First-principles data

According to PET-OMAD-S (machine-learned potential), Ir2MgTi in Fm-3m has a volume of the conventional unit cell of 230.1 Å³ and a number of atoms in the cell of 16.
According to DFT-r2SCAN, As2KNi5Ti in P4/mmm has a unit cell volume of 142.3 Å³ and a number of formula units Z of 1.
At the DFT-PBE level, Cu3Fe in Fm-3m shows a volume of the conventional unit cell (Z = 4) of 194.9 Å³.
At the r2SCAN+rVV10 level, Ca4MgN in Cmcm shows a unit cell volume of 675.6 Å³ and a number of formula units Z of 4.
At the DFT-r2SCAN level, Au2Ti in P4/nmm shows a unit-cell volume of 102.7 Å³ and a number of atoms in the cell of 6.
At the DFT-r2SCAN level, MnNi2O6Te in R3 shows a unit cell volume (hexagonal axes) of 322.5 Å³ and a number of atoms in the cell of 30.
At the PET-MAD-S 1.6+D3(BJ) (machine-learned potential) level, Cd5Se4Te in F222 shows a unit cell volume of 1181 Å³ and a number of formula units Z of 4.
At the DFT (LDA) level, Mo3Ti in Cmmm shows a conventional cell volume of 119.8 Å³ and a number of formula units Z of 2.
At the DFT-r2SCAN level, CeV3O9 in P-1 shows a volume of the unit cell of 670.8 Å³, a number of formula units Z of 4 and a volume per atom of 12.90 Å³.
At the DFT-r2SCAN level, Be3Hf2Ni in R-3m shows a volume of the unit cell (hexagonal axes, 18 atoms) of 230.0 Å³.
At the DFT-PBEsol level, CoMnNiPt in Pmm2 shows a volume of the conventional unit cell of 49.09 Å³ and a number of formula units Z of 1.
At the MACE-MPA-0 (machine-learned potential) level, Ga2O2SnTi5 in Amm2 shows a cell volume V of 294.2 Å³ and a number of atoms in the cell of 20.